Computed values

- Mo1 Ti2 Tl1 (P4/mmm, no. 123): r2SCAN, harmonic upper bound over lower bound of the lowest forbidden phonon frequency range (DFT-r2SCAN, 1 if there is none) 1, zero-point vibrational energy (ZPVE) from the r2SCAN meta-GGA 32.1 meV/atom, entropy of lattice vibrations at 298 K at the r2SCAN level 131.2 J/(mol K)